DFT results

r2SCAN+U run on copper cobalt iron fluoride (CuCoFeF6) (P4_2nm, tetragonal) finished: mean Bader basin volume (Cu) = 9.3 Å³, mean Bader basin volume (Co) = 9.2 Å³, mean Bader basin volume (Fe) = 9.3 Å³, mean Bader basin volume (F) = 12.8 Å³
r2SCAN+DMFT at 600 K with a fixed double counting run on palladium vanadium selenide (Pd2VSe6) (P-3m1, trigonal), double counting: fixed, bands: r2scan, kelvin: 600 finished: magnetic ions' share of the states at the poorer edge of the gap by DMFT, taken as 0 if there is no gap or a wide band sets it = 0.00 %
DFT-r2SCAN run on ScMo2O7F (P2/c, monoclinic) finished: volume = 13 Å³ per atom
MS-PBEl run on W2VTe4Se2 (P3m1, trigonal) (remark: doubtful: it includes the strain energy of another functional's geometry) finished: formation energy = -0.3 eV per atom
r2SCAN+U+rVV10 shifted to the HSE06 gap run on silver manganese chloride (Ag2MnCl4) (I-42m, tetragonal) finished: refractive index at long wavelengths = 1.81, electronic permittivity = 3.29, refractive index at 589 nm = 1.85, birefringence at long wavelengths = 0.048, birefringence at 589 nm = 0.054, Abbe number = 30
HSE06 + SOC run on SrAg2GeS4 (I222, orthorhombic) finished: undoped Seebeck coefficient (900 K) = -189 μV/K
r2SCAN+rVV10 run on lithium gallium bromide (Li4GaBr5) (P3m1, trigonal) finished: nearest neighbours (Li–Br) = 2.49 Å, nearest neighbours (Ga–Br) = 2.91 Å
r2SCAN+rVV10 run on lithium manganese iodide (LiMn2I6) (C2/m, monoclinic) finished: largest atomic moment = 4.30 μB, magnetisation = 0.36 T, size of the spin polarisation at Fermi level = 100 %, lead of parallel spins over the best other order = 4 meV per magnetic atom
DFT-r2SCAN run on intermetallic HfPdCu (P4/nmm, tetragonal) finished: permittivity at 633 nm (ε1) = 9.8, permittivity at 633 nm (ε2) = 15
DFT-r2SCAN run on dysprosium platinum germanide (DyPt2Ge2) (I4/mmm, tetragonal) finished: states at Fermi level with spin-orbit coupling = 0.48 per eV per atom
r2SCAN+U run on Mo4O11F (Pc) finished: shear modulus = 44 GPa, Young's modulus = 94 GPa
DFT-r2SCAN run on Rb3Al2GaBi3H3 (R3, rhombohedral), +1% uniaxial strain along [1-100] finished: volume = 28 Å³ per atom